Simulation summary

We ran DFT (PBEsol) on PbGe₄S₂Se₃ [R3m, rhombohedral] (remark: doubtful: the gap is so narrow that the bands may be inverted) and found that its mean electron effective mass is 0.12 electron masses.

We ran r2SCAN meta-GGA on CrW₃O₁₂ [P1, triclinic] and found that its mean electron effective mass is 5.00 electron masses.

When Sr2HfPtO6 [C2/m] (at 10 GPa) is calculated with r2SCAN meta-GGA (remark: doubtful), the mean electron effective mass is 0.48 electron masses.

We ran r²SCAN+rVV10 on LaMgInTe₃ [Cmcm, orthorhombic] and found that its mean electron effective mass is 0.67 electron masses.

When LuSc₂CuO₆ [P1̄, triclinic] is calculated with r2SCAN meta-GGA (remark: doubtful), the mean electron effective mass is 1.72 electron masses.

When KSc3Cr2O8(OH)6 [R-3m] is calculated with r2SCAN meta-GGA, the mean electron effective mass is 12.00 electron masses.

We ran DFT (PBEsol) on MgCdO2 [R3m] and found that its mean electron effective mass is 0.18 electron masses.

We ran r2SCAN meta-GGA on Ag2Cr2SnS6 [C2/m] and found that its mean electron effective mass is 3.10 electron masses.